| Crystal | Space group | System | Method | Result |
|---|---|---|---|---|
| KAuS2 | P4/mbm | - | DFT-PBEsol | elastic stiffness constant C13 13.00 GPa; elastic stiffness constant C33 115.5 GPa; elastic stiffness constant C44 7.95 GPa; isotropic Poisson ratio (VRH) 0.294; polycrystalline longitudinal sound velocity 2.953 km/s; polycrystalline shear wave velocity 1.596 km/s |
| NaLaSe2 | P-3m1, no. 164 | - | DFT-PBEsol | elastic stiffness constant C13 11.81 GPa; elastic stiffness constant C33 59.11 GPa; elastic stiffness constant C44 10.31 GPa; isotropic Poisson ratio (VRH) 0.282; polycrystalline longitudinal sound velocity 3.466 km/s; polycrystalline shear wave velocity 1.909 km/s |
| LaBiO2Se | I4mm, no. 107 | - | DFT-PBEsol | elastic stiffness constant C13 39.33 GPa; elastic stiffness constant C33 110.8 GPa; elastic stiffness constant C44 10.52 GPa; isotropic Poisson ratio (VRH) 0.338 |
| Ba2BiCl | R-3m, no. 166 | - | DFT-r2SCAN | elastic stiffness constant C13 15.86 GPa; elastic stiffness constant C33 20.33 GPa; elastic stiffness constant C44 16.84 GPa; isotropic Poisson ratio (VRH) 0.254; polycrystalline longitudinal sound velocity 2.675 km/s; polycrystalline shear wave velocity 1.536 km/s |
| BaPtSO6 | P312, no. 149 | - | DFT-PBEsol | elastic stiffness constant C13 62.97 GPa; elastic stiffness constant C33 154.7 GPa; elastic stiffness constant C44 37.94 GPa; isotropic Poisson ratio (VRH) 0.329; polycrystalline longitudinal sound velocity 5.358 km/s; polycrystalline shear wave velocity 2.703 km/s |
| Sr4GeSn | R-3m, no. 166 | - | DFT-PBEsol | elastic stiffness constant C13 19.06 GPa; elastic stiffness constant C33 46.16 GPa; elastic stiffness constant C44 20.35 GPa; isotropic Poisson ratio (VRH) 0.253; polycrystalline longitudinal sound velocity 3.593 km/s; polycrystalline shear wave velocity 2.065 km/s |
| RbScIn2I6 | R3 | - | DFT-PBEsol | elastic stiffness constant C13 10.66 GPa; elastic stiffness constant C33 12.77 GPa; elastic stiffness constant C44 5.20 GPa; isotropic Poisson ratio (VRH) 0.419; polycrystalline longitudinal sound velocity 1.901 km/s; polycrystalline shear wave velocity 0.709 km/s |
| Rb2SnBr2I2 | I4/mmm, no. 139 | lattice fixed to that of Rb2GeBr2I2 | DFT-PBEsol | elastic stiffness constant C13 9.28 GPa; elastic stiffness constant C33 37.62 GPa; elastic stiffness constant C44 0.79 GPa; isotropic Poisson ratio (VRH) 0.383 |